* hexagonal LiPt2Sn [#194]: MACE-MPA-0 (machine-learned potential) unit cell volume 145.4 Å³, number of formula units Z 2, volume per atom 18.17 Å³
* rhombohedral Sn2SeS3 [#166]: r2SCAN+SOC volume of the unit cell (hexagonal axes) 883.9 Å³, number of atoms in the cell 36
* rhombohedral Ga4As3 [#166]: GGA-PBE unit cell volume (hexagonal axes) 422.8 Å³, number of atoms in the cell 21, volume per atom 20.13 Å³
* monoclinic CdCN2 [#12]: r²SCAN cell volume V (8 atoms) 106.5 Å³, volume per atom 13.31 Å³
* Sr6Pd2In [Immm]: r²SCAN unit-cell volume 1281 Å³, number of atoms in the cell 36
* hexagonal Y3PdNiCuSi3 [#174]: r²SCAN unit cell volume (9 atoms) 158.9 Å³
* monoclinic AlInSe5 [#9]: HSE06+D3 conventional cell volume 764.2 Å³, number of formula units Z 4
* rhombohedral K2TlAsCl6 [#146]: MS-PBEl cell volume (hexagonal axes) 1012 Å³, number of formula units Z 3, volume per atom 33.75 Å³
* NbFe [Pm-3m]: r²SCAN unit-cell volume (2 atoms) 29.22 Å³
* triclinic Cs2NaLi2Br5 [#1]: PET-OMAD-S+D3(BJ) (machine-learned potential) unit cell volume 296.0 Å³, number of formula units Z 1, volume per atom 29.60 Å³
* monoclinic Lu2ZnPtO6 [#12]: MACE-MPA-0 (machine-learned potential) cell volume 241.1 Å³, number of formula units Z 2, volume per atom 12.05 Å³
* hexagonal Hf3Sb [#194]: GGA-PBE volume of the unit cell (Z = 2) 172.6 Å³
* tephroite (Mn2SiO4): HSE volume of the unit cell (28 atoms) 325.1 Å³
* Zr2SnSSe5 [P3m1]: rev-vdW-DF2 volume of the unit cell (9 atoms) 226.3 Å³, volume per atom 25.14 Å³
* C14 Mg2Lu: GGA-PBEsol unit-cell volume 290.5 Å³, number of atoms in the cell 12
* cubic Hf3Pb [#221]: r²SCAN unit-cell volume (Z = 1) 88.06 Å³